{"compound": "melt-quenched amorphous Hf-Y-Al-La-O-N (cation ratio Hf:Y:Al:La = 48:20:17:15, N/(N+O) = 0.5)", "method": "r²SCAN+rVV10", "remark": "a learned potential made the glass", "vibrational entropy at 300 K [k_B per atom]": 2.54, "zero-point vibrational energy [meV/atom]": 66.6}
{"compound": "amorphous Ta55Hf27Zr10Nb8 oxide", "method": "r²SCAN+rVV10", "remark": "a learned potential made the glass", "vibrational entropy at 300 K [k_B per atom]": 2.44, "zero-point vibrational energy [meV/atom]": 70.5}
{"compound": "melt-quenched amorphous SiLiAlSrOx (Si:Li:Al:Sr = 50:23:15:12)", "method": "r²SCAN+rVV10", "remark": "a learned potential made the glass", "vibrational entropy at 300 K [k_B per atom]": 1.91, "zero-point vibrational energy [meV/atom]": 92.0}
{"compound": "melt-quenched amorphous Si:H (18 at.% H, mass density 2.229 g cm⁻³)", "method": "r²SCAN+rVV10", "remark": "a learned potential made the glass", "vibrational entropy at 300 K [k_B per atom]": 2.16, "zero-point vibrational energy [meV/atom]": 85.7}
{"compound": "melt-quenched amorphous Si-Zr-La-O-N (cation ratio Si:Zr:La = 66:19:15, N/(N+O) = 0.16)", "method": "r²SCAN+rVV10", "remark": "a learned potential made the glass", "vibrational entropy at 300 K [k_B per atom]": 1.94, "zero-point vibrational energy [meV/atom]": 91.5}
{"compound": "a-Co–B (84 at.% Co and 16 at.% B)", "method": "DFT (r2SCAN)", "remark": "a learned potential made the glass", "vibrational entropy at 300 K [k_B per atom]": 3.21, "zero-point vibrational energy [meV/atom]": 45.3}
{"compound": "melt-quenched amorphous Si-O-N (N/(N+O) = 0.45)", "method": "r²SCAN+rVV10", "remark": "a learned potential made the glass", "vibrational entropy at 300 K [k_B per atom]": 1.38, "zero-point vibrational energy [meV/atom]": 108}
{"compound": "melt-quenched amorphous Ge–Sb–Te–Se (13 at.% Ge, 15 at.% Sb, 48 at.% Te and 24 at.% Se)", "method": "r²SCAN+rVV10", "remark": "a learned potential made the glass", "vibrational entropy at 300 K [k_B per atom]": 5.65, "zero-point vibrational energy [meV/atom]": 20.7}